[DFT-r2SCAN] ordered In₀.₇₅Ga₀.₂₅N in No. 8: shear modulus = 65.1 GPa, Young's modulus = 171 GPa, Poisson ratio = 0.31, density = 6.74 g/cm³, hydrostatic bulk modulus = 150 GPa, universal anisotropy index = 0.10
[r2SCAN with HSE06's shift] amorphous Te₀.₆₂Ge₀.₂₃Se₀.₁Si₀.₀₅ (remark: a learned potential made the glass; this method failed a lab check: Tauc gap, between like materials): calculated Tauc gap = 0.788 eV
[DFT-PBEsol] CoNi₅In₂ intermetallic in No. 139: magnetic moment = 0.33 μB/atom
[r2SCAN+rVV10 with HSE06 band edges] K2ThSeS2 in C2/m, interstitial H: transition level above valence band (+1/-1) = 2.09 eV, transition level below conduction band (+1/-1) = 1.57 eV